We ran r2SCAN+U on LiMg3MoO5 (No. 3) and found that its unit cell volume (20 atoms) is 194.2 Å³.

When YCO (C2/m) is calculated with AM05, the unit cell volume is 166.7 Å³, the number of atoms in the cell is 12 and the volume per atom is 13.89 Å³.

When YNbCo2Ge2Si2 (No. 71) is calculated with PBEsol, the unit-cell volume (Z = 4) is 483.5 Å³.

We ran GFN1-xTB (tight binding) on NbW7 (No. 123) and found that its unit cell volume (Z = 1) is 133.8 Å³ and its volume per atom is 16.72 Å³.

When PbCdSn2Se4 (No. 65) is calculated with r2SCAN, the cell volume (16 atoms) is 426.6 Å³.

When BaCdSn (No. 194) is calculated with WC, the unit-cell volume (Z = 2) is 191.8 Å³.

When rhombohedral CsGeBr3 is calculated with PBE, the unit cell volume (hexagonal axes, Z = 3) is 573.6 Å³.

When Ba12Pt2Au5 (No. 12) is calculated with r2SCAN, the unit cell volume (Z = 2) is 1689 Å³ and the volume per atom is 44.45 Å³.

We ran PBE on AgLaOTe (P4/nmm) and found that its unit cell volume is 180.8 Å³ and its number of formula units Z is 2.

When La2NiZn (Fm-3m) is calculated with optB88-vdW, the unit cell volume (Z = 4) is 382.7 Å³ and the volume per atom is 23.92 Å³.

We ran SevenNet-0 (machine-learned potential) on Na3CuO3 (No. 136) and found that its unit cell volume is 384.1 Å³ and its number of atoms in the cell is 28.

We ran HSE06 on Ti6TlSnC2 (No. 225) and found that its cell volume V (40 atoms) is 597.4 Å³.